Computed values

We ran DFT (PBE) on zinc-blende InSb (F-43m) and found that its net moment per formula unit is 0.00 μB.
When γ′-AlNi3 (Pm-3m, cubic) is calculated with r²SCAN+SOC, the net moment per formula unit is 0.87 μB.
When monoclinic BiClHgS2 (C2/m, monoclinic) is calculated with vdW-DF3-opt2, the net moment per formula unit is 0.00 μB.
When tetragonal AgCrRh6 (P4/mmm, tetragonal) is calculated with DFT (PBEsol), the net moment per formula unit is 0.45 μB.
When RuRhCo (Pmm2) is calculated with DFT (PBEsol) (remark: another spin order may be lower), the net moment per formula unit is 1.53 μB.
When In2Mn2Ga2O9 (Pbam) is calculated with DFT (r2SCAN) (remark: another spin order may be lower), the net moment per formula unit is 6.0 μB.
When Zn4CrAlO7 (P63/mmc) is calculated with PBE+U (remark: another spin order may be lower), the net moment per formula unit is 3.00 μB.
When FeCo4In5 (P4/mmm) is calculated with DFT (PBEsol) (remark: doubtful; other calculations of this phase find no net moment), the net moment per formula unit is 3.27 μB.
When tetragonal CsO3Ta (P4mm, tetragonal) is calculated with DFT (r2SCAN), the net moment per formula unit is 0.00 μB.
When orthorhombic Ca5Mg4O24V6 (Fddd, orthorhombic) is calculated with hybrid DFT (HSE06), the net moment per formula unit is 0.00 μB.
We ran r²SCAN+U on tetragonal Fe3O6Rb5 (I-42d, tetragonal) and found that its net moment per formula unit is 3.00 μB.
We ran rev-vdW-DF2 on hexagonal As2Te3 (P63mc, hexagonal) and found that its net moment per formula unit is 0.00 μB.
When FeCoPt2O6 (Cmmm) is calculated with r²SCAN-L (remark: another spin order may be lower), the net moment per formula unit is 5.00 μB.
When tetragonal Hf2Hg2Mn (I4/mmm, tetragonal) is calculated with DFT (r2SCAN), the net moment per formula unit is 0.00 μB.
We ran DFT (r2SCAN) on orthorhombic AlBaH5 (Pna21, orthorhombic) and found that its net moment per formula unit is 0.00 μB.
We ran r²SCAN0 on Rb16PbHg7F32 (P4/mmm) and found that its net moment per formula unit is 0.00 μB.
We ran DFT (r2SCAN) on Sr3RhO5 (C2/c) (remark: the magnetic order is undecided) and found that its net moment per formula unit is 1.00 μB.
We ran hybrid DFT (HSE06) on ZrMnZn4 (F-43m) and found that its net moment per formula unit is 1.35 μB.
When rhombohedral CuFe (R-3m, rhombohedral) is calculated with DFT (PBEsol) (remark: another spin order may be lower), the net moment per formula unit is 2.27 μB.
When monoclinic FePd2Y6 (P21/c, monoclinic) is calculated with DFT (r2SCAN), the net moment per formula unit is 0.00 μB.
We ran DFT (PBEsol) on tetragonal Ni5Rh4 (I4/mmm, tetragonal) and found that its net moment per formula unit is 4.42 μB.
When B2 MnNi is calculated with DFT-LDA, the net moment per formula unit is 4.19 μB.
We ran r²SCAN+U on rhombohedral Br6CeKNa2 (R3, rhombohedral) and found that its net moment per formula unit is 1.0 μB.
When monoclinic B3La4N6 (C2/m, monoclinic) is calculated with r²SCANh, the net moment per formula unit is 0.00 μB.